Calculated properties

- P63/mmc BaAgP(10-10) on Fd-3m Si(100), fit 2: r²SCAN+rVV10 shortest distance across the interface 2.23 Å, interface dipole -1.45 eV
- ordered In₀.₂₅Ga₀.₅Al₀.₂₅As in Pmm2, -0.8% equibiaxial strain in (001): PET-OMAD-S (machine-learned potential) volume 23.9 Å³ per atom
- La₈MgCu₂ in C2/m: r²SCAN real part of the dielectric function at 633 nm -13, imaginary part of the relative permittivity at 633 nm 22
- Y₃AuC in Pnma: r²SCAN D(E_F) with spin-orbit interaction 0.77 per eV per atom
- cubic MgAu(110)/hexagonal WSe₂(0001) junction: r²SCAN+rVV10 shortest distance across the interface 2.87 Å, interface dipole -0.02 eV
- KW3Cl9 in P-31m: r²SCAN+U and PBEsol+U vibrational frequency with the highest IR intensity 259 cm-1, intensity of the strongest infrared line 318 km/mol, combined IR intensity of all vibrational modes 1103 km/mol, ω_LO,max 330 cm-1
- Ca₈AuBi₅ in I-4: PBEsol unit-cell edge length a 9.473 Å, cell length c 9.494 Å
- Ag₂CdSnTe₄ in I-42m: r²SCAN+rVV10 shifted to the HSE06 gap refractive index for 589 nm light polarised normal to the c axis 2.72, refractive index n in the crystallographic c direction at λ = 589 nm 3.10